Simulation summary

cubic rubidium hexaiodostannate, p-type carriers / r2SCAN with spin–orbit coupling (remark: The undoped crystal's own electrons and holes change the coefficient by 10 μV/K or more up to 10¹⁹ per cm³ at 300 K, up to 10²⁰ at 600 K and up to 10²⁰ at 900 K, and the second set's often at heavier doping and lower temperature too. Those values, of which some even have their sign reversed, hang on the gap, and on giving electrons and holes the same relaxation time. r2SCAN usually makes a gap too narrow. HSE06 gives these bands a gap of 0.56 eV) / Seebeck coefficient α for a doping density of 1e+18/cm³ at 600 K -74 μV/K / Seebeck coefficient α for a doping density of 1e+19/cm³ at 600 K 27 μV/K / Seebeck coefficient α for a doping density of 1e+20/cm³ at 600 K 237 μV/K / Seebeck coefficient α for a doping density of 1e+21/cm³ at 600 K 111 μV/K
zircon-type samarium vanadate, p-type carriers / HSE06 hybrid DFT / Seebeck coefficient α for a doping density of 1e+18/cm³ at 600 K 848 μV/K / Seebeck coefficient α for a doping density of 1e+19/cm³ at 600 K 650 μV/K / Seebeck coefficient α for a doping density of 1e+20/cm³ at 600 K 452 μV/K / Seebeck coefficient α for a doping density of 1e+21/cm³ at 600 K 258 μV/K
orthorhombic BaGeOF4 (Pbcm), n-type conduction / HSE06 with spin–orbit coupling / Seebeck coefficient α for a doping density of 1e+18/cm³ at 600 K -507 μV/K / Seebeck coefficient α for a doping density of 1e+19/cm³ at 600 K -311 μV/K / Seebeck coefficient α for a doping density of 1e+20/cm³ at 600 K -135 μV/K
rhombohedral TiNb3O6 (R-3), p-type carriers / r2SCAN+U with spin–orbit coupling (remark: The undoped crystal's own electrons and holes change the coefficient by 10 μV/K or more up to 10¹⁸ per cm³ at 600 K and up to 10²⁰ at 900 K, and the second set's often at heavier doping and lower temperature too. Those values hang on the gap, and on giving electrons and holes the same relaxation time. HSE06 gives these bands a gap of 1.36 eV) / Seebeck coefficient α for a doping density of 1e+18/cm³ at 600 K 509 μV/K / Seebeck coefficient α for a doping density of 1e+19/cm³ at 600 K 531 μV/K / Seebeck coefficient α for a doping density of 1e+20/cm³ at 600 K 337 μV/K / Seebeck coefficient α for a doping density of 1e+21/cm³ at 600 K 140 μV/K
orthorhombic BaZn2Si2O7 (Cmcm), n-type conduction / r2SCAN with spin–orbit coupling / Seebeck coefficient α for a doping density of 1e+18/cm³ at 600 K -473 μV/K / Seebeck coefficient α for a doping density of 1e+19/cm³ at 600 K -278 μV/K / Seebeck coefficient α for a doping density of 1e+20/cm³ at 600 K -110 μV/K
trigonal LaInTeO6 (P-31c), p-type carriers / HSE06 with spin–orbit coupling (remark: The holes are so heavy that they may hop rather than move in bands, which the calculation assumes) / Seebeck coefficient α for a doping density of 1e+18/cm³ at 600 K 847 μV/K / Seebeck coefficient α for a doping density of 1e+19/cm³ at 600 K 649 μV/K / Seebeck coefficient α for a doping density of 1e+20/cm³ at 600 K 450 μV/K / Seebeck coefficient α for a doping density of 1e+21/cm³ at 600 K 253 μV/K
Zn2InTaN4 (Pmn21), electrons / HSE06 with spin–orbit coupling / Seebeck coefficient α for a doping density of 1e+18/cm³ at 600 K -504 μV/K / Seebeck coefficient α for a doping density of 1e+19/cm³ at 600 K -308 μV/K / Seebeck coefficient α for a doping density of 1e+20/cm³ at 600 K -131 μV/K
Ag2PO3F (C2/c), electrons / r2SCAN with spin–orbit coupling / Seebeck coefficient α for a doping density of 1e+18/cm³ at 600 K -488 μV/K / Seebeck coefficient α for a doping density of 1e+19/cm³ at 600 K -293 μV/K / Seebeck coefficient α for a doping density of 1e+20/cm³ at 600 K -118 μV/K
monoclinic Ga4TiO8 (C2/m), p-type carriers / HSE06 with spin–orbit coupling (remark: The holes are so heavy that they may hop rather than move in bands, which the calculation assumes) / Seebeck coefficient α for a doping density of 1e+18/cm³ at 600 K 818 μV/K / Seebeck coefficient α for a doping density of 1e+19/cm³ at 600 K 620 μV/K / Seebeck coefficient α for a doping density of 1e+20/cm³ at 600 K 422 μV/K / Seebeck coefficient α for a doping density of 1e+21/cm³ at 600 K 235 μV/K
orthorhombic ordered BaTe0.2Se0.8 (Immm), p-type carriers / r2SCAN with spin–orbit coupling / Seebeck coefficient α for a doping density of 1e+18/cm³ at 600 K 636 μV/K / Seebeck coefficient α for a doping density of 1e+19/cm³ at 600 K 440 μV/K / Seebeck coefficient α for a doping density of 1e+20/cm³ at 600 K 253 μV/K / Seebeck coefficient α for a doping density of 1e+21/cm³ at 600 K 99 μV/K
orthorhombic aluminum molybdate (Al2Mo3O12) (Pbcn), p-type carriers / HSE06 hybrid DFT / Seebeck coefficient α for a doping density of 1e+18/cm³ at 600 K 764 μV/K / Seebeck coefficient α for a doping density of 1e+19/cm³ at 600 K 565 μV/K / Seebeck coefficient α for a doping density of 1e+20/cm³ at 600 K 368 μV/K / Seebeck coefficient α for a doping density of 1e+21/cm³ at 600 K 179 μV/K
Y6WO12 (R-3), electrons / r2SCAN with spin–orbit coupling (remark: The electrons are so heavy that they may hop rather than move in bands, which the calculation assumes) / Seebeck coefficient α for a doping density of 1e+18/cm³ at 600 K -773 μV/K / Seebeck coefficient α for a doping density of 1e+19/cm³ at 600 K -575 μV/K / Seebeck coefficient α for a doping density of 1e+20/cm³ at 600 K -376 μV/K / Seebeck coefficient α for a doping density of 1e+21/cm³ at 600 K -171 μV/K
rhombohedral antimony(III) telluride, n-type conduction / r2SCAN with spin–orbit coupling (remark: The undoped crystal's own electrons and holes change the coefficient by 10 μV/K or more up to 10¹⁸ per cm³ at 300 K, up to 10¹⁹ at 600 K and up to 10²⁰ at 900 K, and the second set's often at heavier doping and lower temperature too. Those values, of which some even have their sign reversed, hang on the gap, and on giving electrons and holes the same relaxation time. r2SCAN usually makes a gap too narrow. HSE06 gives these bands a gap of 0.04 eV) / Seebeck coefficient α for a doping density of 1e+18/cm³ at 600 K 32 μV/K / Seebeck coefficient α for a doping density of 1e+19/cm³ at 600 K -102 μV/K / Seebeck coefficient α for a doping density of 1e+20/cm³ at 600 K -121 μV/K / Seebeck coefficient α for a doping density of 1e+21/cm³ at 600 K -82 μV/K
orthorhombic ZrSnTe4 (Cmc2_1), p-type carriers / HSE06 with spin–orbit coupling / Seebeck coefficient α for a doping density of 1e+18/cm³ at 600 K 397 μV/K / Seebeck coefficient α for a doping density of 1e+19/cm³ at 600 K 270 μV/K / Seebeck coefficient α for a doping density of 1e+20/cm³ at 600 K 112 μV/K / Seebeck coefficient α for a doping density of 1e+21/cm³ at 600 K 42 μV/K
BaSn2O3 (C2/c), electrons / HSE06 with spin–orbit coupling / Seebeck coefficient α for a doping density of 1e+18/cm³ at 600 K -638 μV/K / Seebeck coefficient α for a doping density of 1e+19/cm³ at 600 K -439 μV/K / Seebeck coefficient α for a doping density of 1e+20/cm³ at 600 K -241 μV/K / Seebeck coefficient α for a doping density of 1e+21/cm³ at 600 K -61 μV/K
SnAs4Se7 (P-3m1), holes / HSE06 with spin–orbit coupling / Seebeck coefficient α for a doping density of 1e+18/cm³ at 600 K 79 μV/K / Seebeck coefficient α for a doping density of 1e+19/cm³ at 600 K 376 μV/K / Seebeck coefficient α for a doping density of 1e+20/cm³ at 600 K 197 μV/K
alpha-SnO (P4/nmm), holes / r2SCAN with spin–orbit coupling (remark: The undoped crystal's own electrons and holes change the coefficient by 10 μV/K or more up to 10²⁰ per cm³ at 300 K, up to 10²⁰ at 600 K and up to 10²⁰ at 900 K, and the second set's often at heavier doping and lower temperature too. Those values, of which some even have their sign reversed, hang on the gap, and on giving electrons and holes the same relaxation time. r2SCAN usually makes a gap too narrow. HSE06 gives these bands a gap of 0.27 eV) / Seebeck coefficient α for a doping density of 1e+18/cm³ at 600 K -88 μV/K / Seebeck coefficient α for a doping density of 1e+19/cm³ at 600 K -73 μV/K / Seebeck coefficient α for a doping density of 1e+20/cm³ at 600 K 93 μV/K / Seebeck coefficient α for a doping density of 1e+21/cm³ at 600 K 69 μV/K
Cu2CdSnSe2S2 (C2), holes / HSE06 with spin–orbit coupling / Seebeck coefficient α for a doping density of 1e+18/cm³ at 600 K 645 μV/K / Seebeck coefficient α for a doping density of 1e+19/cm³ at 600 K 448 μV/K / Seebeck coefficient α for a doping density of 1e+20/cm³ at 600 K 260 μV/K / Seebeck coefficient α for a doping density of 1e+21/cm³ at 600 K 108 μV/K
cubic Sn3As4 (P-43m), p-type carriers / HSE06 with spin–orbit coupling / Seebeck coefficient α for a doping density of 1e+18/cm³ at 600 K 707 μV/K / Seebeck coefficient α for a doping density of 1e+19/cm³ at 600 K 508 μV/K / Seebeck coefficient α for a doping density of 1e+20/cm³ at 600 K 310 μV/K / Seebeck coefficient α for a doping density of 1e+21/cm³ at 600 K 120 μV/K
Pb3Ti2O7 (I4/mmm), electrons / r2SCAN with spin–orbit coupling / Seebeck coefficient α for a doping density of 1e+18/cm³ at 600 K -630 μV/K / Seebeck coefficient α for a doping density of 1e+19/cm³ at 600 K -431 μV/K / Seebeck coefficient α for a doping density of 1e+20/cm³ at 600 K -234 μV/K / Seebeck coefficient α for a doping density of 1e+21/cm³ at 600 K -62 μV/K
rhombohedral Rb3Sc(OH)6 (R-3c), n-type conduction / HSE06 with spin–orbit coupling / Seebeck coefficient α for a doping density of 1e+18/cm³ at 600 K -497 μV/K / Seebeck coefficient α for a doping density of 1e+19/cm³ at 600 K -302 μV/K / Seebeck coefficient α for a doping density of 1e+20/cm³ at 600 K -127 μV/K
tetragonal TbIrSi3 (I4mm), n-type conduction / r2SCAN with spin–orbit coupling (remark: The undoped crystal's own electrons and holes change the coefficient by 10 μV/K or more up to 10²¹ per cm³ at 300 K, up to 10²¹ at 600 K and up to 10²¹ at 900 K, and the second set's often at heavier doping and lower temperature too. Those values, of which some even have their sign reversed, hang on the overlap, and on giving electrons and holes the same relaxation time. In the DFT code and without spin-orbit coupling, HSE06 gives these bands no gap) / Seebeck coefficient α for a doping density of 1e+18/cm³ at 600 K 4 μV/K / Seebeck coefficient α for a doping density of 1e+19/cm³ at 600 K 4 μV/K / Seebeck coefficient α for a doping density of 1e+20/cm³ at 600 K 3 μV/K / Seebeck coefficient α for a doping density of 1e+21/cm³ at 600 K 2 μV/K
olivine-type calcium thiosilicate, p-type carriers / r2SCAN with spin–orbit coupling / Seebeck coefficient α for a doping density of 1e+18/cm³ at 600 K 681 μV/K / Seebeck coefficient α for a doping density of 1e+19/cm³ at 600 K 483 μV/K / Seebeck coefficient α for a doping density of 1e+20/cm³ at 600 K 286 μV/K / Seebeck coefficient α for a doping density of 1e+21/cm³ at 600 K 109 μV/K
orthorhombic tantala (Ta2O5) (Pmma), p-type carriers / r2SCAN with spin–orbit coupling / Seebeck coefficient α for a doping density of 1e+18/cm³ at 600 K 688 μV/K / Seebeck coefficient α for a doping density of 1e+19/cm³ at 600 K 490 μV/K / Seebeck coefficient α for a doping density of 1e+20/cm³ at 600 K 295 μV/K / Seebeck coefficient α for a doping density of 1e+21/cm³ at 600 K 128 μV/K